BeMgS4Si [I-4, tetragonal] / r2SCAN+rVV10 / shear modulus: 26 GPa / Young's modulus: 67 GPa
FeRhZr2 [P4/mmm, tetragonal] / DFT (r2SCAN) / shear modulus: 49.5 GPa / Young's modulus: 134 GPa / Poisson ratio: 0.35 / density: 8.32 g/cm³ / hydrostatic bulk modulus: 150 GPa / universal anisotropy index: 0.11
Y2MgPd [P4/mmm] / DFT (r2SCAN) / shear modulus: 26.9 GPa / Young's modulus: 70.1 GPa / Poisson ratio: 0.30 / density: 5.24 g/cm³ / hydrostatic bulk modulus: 55.7 GPa / universal anisotropy index: 0.74
Fe6Ga6Hf [Immm, orthorhombic] / DFT (r2SCAN) / shear modulus: 77.8 GPa / Young's modulus: 197 GPa / Poisson ratio: 0.26 / density: 8.60 g/cm³ / hydrostatic bulk modulus: 139 GPa / universal anisotropy index: 0.41